r2SCAN+U run on MnTeO3 (Pnma) finished: elastic shear modulus = 45 GPa, Young's modulus = 114 GPa